Simulation summary

crystal; space group; case; theory; result
CaRuSn; P4/nmm; (100) surface, 9.0 Å film; r²SCAN; density of states within about 0.2 eV of the Fermi level 0.533 states/eV per atom
Al2InZn2; No. 139; -; LDA; volume 17.5 Å³/atom